Simulation summary

r2SCAN+rVV10 predicts that Ba2YGaS5 [Cmc21] has a m$_{h}$* (∥ b) of 0.85 m_e, a hole effective mass along [100] of 1.9 m_e and a m$_{h}$* (∥ c) of 2.3 m_e. r2SCAN+rVV10 predicts that CuPt-ordered In$_{2}$AsP (temperature: 300 K) has an a-axis lattice thermal conductivity of 32 W m⁻¹ K⁻¹, a b-axis lattice thermal conductivity of 32 W m⁻¹ K⁻¹ and a lattice thermal conductivity along the c axis of 31 W m⁻¹ K⁻¹. r2SCAN predicts that Mn$_{12}$Y$_{2}$P$_{7}$ [P-6] has a magnetic moment of 0.0 μB per atom. r2SCAN predicts that Rh$_{4}$Zr$_{3}$Y [R-3m] has a L* (CIELAB colour) of 76, a CIELAB a* of 1, a CIE 1976 b* coordinate of 9 and a C* (CIELAB color) of 9. r2SCAN+U predicts that MnFe2O4 [Pm] has a formation enthalpy of -1.8 eV per atom. Measurements on MnFe2O4 (spinel, Fd-3m) find a formation enthalpy of -292.8 kcal/mol (298 K, galvanic cell EMF). r2SCAN+rVV10 gives Bi2TeSeI2 [Pm] an occupation n_6s per Bi atom of 2.0, a centre of gravity of the occupied Bi 6s states with respect to the top of the valence band of -10.20 eV, an occupation n_6p per Bi atom of 2.4, an occupation n_5s per Te atom of 1.9, a centre of gravity of the occupied Te 5s states with respect to the top of the valence band of -10.09 eV and an occupation n_5p per Te atom of 4.3. HSE06 predicts that TaCaO$_{2}$N [Pmc2$_{1}$] has a κ$_{L}$ along the highest-κ$_{L}$ direction (BTE, HSE06, 300 K) of 4.06 W m⁻¹ K⁻¹. r2SCAN predicts that Al$_{4}$Ga$_{3}$V$_{2}$ [C2/m] has an elastic stiffness constant C$_{11}$ of 220 GPa, an elastic stiffness constant C$_{12}$ of 68.2 GPa, an elastic stiffness constant C$_{13}$ of 65.5 GPa, an elastic stiffness constant C$_{22}$ of 213 GPa, an elastic stiffness constant C$_{23}$ of 88.7 GPa and an elastic stiffness constant C$_{33}$ of 220 GPa. r2SCAN gives In$_{2}$AgCa$_{3}$ [Cmmm] an average QTAIM atomic volume of Ca of 15.4 Å3, an average QTAIM atomic volume of Ag of 36.6 Å3 and an average QTAIM atomic volume of In of 40.0 Å3. HSE06 gives an O–H defect pair (O$_{i}$–H$_{i}$) in Ge a total magnetic moment in charge state +1 of 0 Bohr magnetons. r2SCAN predicts that PdCu4Ga [P-3m1] has an average QTAIM atomic volume of Pd of 15.9 Å3, an average QTAIM atomic volume of Cu of 11.7 Å3 and an average QTAIM atomic volume of Ga of 12.5 Å3. r2SCAN predicts that InAgBa$_{2}$ [P2$_{1}$/m] has an average QTAIM atomic volume of Ba of 35.1 Å3, an average QTAIM atomic volume of Ag of 39.0 Å3 and an average QTAIM atomic volume of In of 47.0 Å3. r2SCAN predicts that LiSrBS3 [Pnma] has an elastic stiffness constant C$_{44}$ of 17.1 GPa, an elastic stiffness constant C$_{55}$ of 15.6 GPa and an elastic stiffness constant C$_{66}$ of 27.0 GPa. AMSET without the carriers' screening of phonons (r2SCAN's bands fitted to HSE06's, with spin-orbit coupling) gives SnGeTe$_{2}$ [R3m] a thermoelectric power from AMSET for 10¹⁹ holes/cm³ at 900 K of 350 μV K⁻¹, an inverse hole lifetime due to polar phonons in the impurity-free crystal at 900 K of 69.1 per ps, a Fröhlich scattering fraction for holes in the impurity-free crystal at 900 K of 56 % and an electrical conductivity σ computed with AMSET for 10¹⁹ cm⁻³ hole doping at 900 K of 99 S/cm. r2SCAN gives antimony-121 Mössbauer spectra of NbScSb [Pnma] an antimony isomer shift referenced to InSb of 2.26 mm/s, a Sb quadrupole coupling constant of -2.25 mm/s, an EFG V$_{zz}$ (Sb) of 5.14 ×10²¹ V/m² and an antimony electric field gradient (EFG) asymmetry parameter of 0.58. PBEsol gives Fe$_{2}$Ni$_{3}$Co [P3m1] an electronic DOS in a window of about ±0.2 eV centered on the Fermi energy of 1.108 states/eV per atom, a near-E$_{F}$ spin polarization of -52.83 % and a maximum site-projected spin moment of 2.394 Bohr magnetons. r2SCAN gives a (20-21)-oriented Mo$_{2}$GeC surface [P6$_{3}$/mmc] a surface energy of 1.5 J/m². r2SCAN + spin-orbit coupling gives electrons as charge carriers in KHTeOF$_{4}$ [P2$_{1}$] a maximum power factor divided by relaxation time at 300 K of 6.4 ×10¹⁰ W/(m K² s), a maximum power factor divided by relaxation time at 600 K of 15 ×10¹⁰ W/(m K² s) and a maximum power factor divided by relaxation time at 900 K of 18 ×10¹⁰ W/(m K² s). r2SCAN+rVV10 gives C$_{10}$H$_{8}$O$_{2}$ [P2$_{1}$] a slope of E$_{g}$ versus pressure of -63.2 meV/GPa, a calculated hydrostatic deformation potential of the gap (dE_g/dlnV) of 0.80 eV, a calculated direct band gap deformation potential ∂E$_{g}$,dir/∂ln V of 0.50 eV and a bulk modulus B of 12.7 GPa. r2SCAN + spin-orbit coupling gives electrons as charge carriers in ZrHf$_{3}$O$_{8}$ [I-42m] a maximum power factor divided by relaxation time at 300 K of 16 ×10¹⁰ W/(m K² s), a maximum power factor divided by relaxation time at 600 K of 30 ×10¹⁰ W/(m K² s) and a maximum power factor divided by relaxation time at 900 K of 36 ×10¹⁰ W/(m K² s). r2SCAN+rVV10 predicts that Sr2Y2Bi2P [I4/mmm] has a small-sphere absorption in water over the 400–700 nm range of 12 μm²/μm³ and a small-sphere absorption in water over the 700–1350 nm range of 6.5 μm²/μm³. r2SCAN+U predicts that Ba2CoO4 [P21/c] has a modulus of rigidity (G) of 31.3 GPa, a tensile modulus of 80.9 GPa, a Poisson coefficient of 0.29, a calculated density of 5.56 g/cm³, a bulk modulus B of 61.5 GPa and a universal anisotropic index of 0.61. PBEsol predicts that Cu$_{3}$SrO$_{4}$ [Cmmm] (uniaxial strain ε = -1.5% along [010]) has an electronic DOS in a window of about ±0.2 eV centered on the Fermi energy of 0.321 states/eV per atom, a near-E$_{F}$ spin polarization of -0.78 % and a maximum site-projected spin moment of 0.160 Bohr magnetons. PET-MAD-S 1.6 (machine-learned potential) predicts that CuAuPt$_{4}$ [P4/mmm] (remark: without LO-TO splitting) has a top zone-centre optical mode of 227 cm^-1. r2SCAN with HSE06 band edges predicts that a substitutional Ni impurity at the Ba site in rhombohedral TiBaO$_{3}$ (at the defect's most favorable μ limit) has an E$_{form}$ at the VBM (q = +1) of 0.03 eV, an E$_{form}$ at the VBM (q = 0) of 1.89 eV, an E$_{form}$ at the VBM (q = -1) of 4.93 eV and an E$_{form}$ at the VBM (q = -2) of 9.17 eV. HSE06 gives MoMn$_{6}$Co$_{2}$Ni$_{6}$O$_{24}$ [P-3] (remark: the magnetic order is undecided) a maximum local moment m$_{max}$ of 2.55 Bohr magnetons, a volume magnetization μ$_{0M}$ of 0.19 T and a ferromagnetic stabilization energy relative to the lowest competing magnetic order of -59 meV per magnetic atom. r2SCAN predicts that La3Ni2S6 [I4/mmm] (-2.4% biaxial strain in the (001) plane) has a calculated electronic band gap of 0.0 eV. r2SCAN gives a Sr–C defect pair (Sr$_{Zr}$–C$_{O}$) in monoclinic ZrO$_{2}$ [P2$_{1}$/c] (remark: C_O–Sr_Zr(+4) is lower with its parts further apart; the host may rearrange around C_O–Sr_Zr(+4); C_O–Sr_Zr(+4) may not be converged) a metastable (+3/+4) transition level above the valence band of 2.43 eV. r2SCAN+rVV10 predicts that Ac$_{2}$YLi$_{3}$Se$_{6}$ [C2/m] has a cell volume per atom of 25 Å^3/atom. r2SCAN+rVV10 gives a (310)-oriented orthorhombic Bi$_{2}$SiO$_{5}$ surface [Cmc2$_{1}$] a VBM depth below vacuum of 6.1 eV. r2SCAN gives Ga$_{9}$Ag$_{2}$Ca$_{3}$ [Immm] a nearest-neighbour Ga–Ga distance of 2.54 Å, a NN Ag–Ga separation of 2.69 Å and a NN Ca–Ga separation of 3.11 Å. r2SCAN predicts that CaMgAu [I4/mmm] has a partial DOS of Ca 3d states at E$_{F}$ per eV and Ca atom of 0.46 and a partial DOS of Au 5d states at E$_{F}$ per eV and Au atom of 0.033.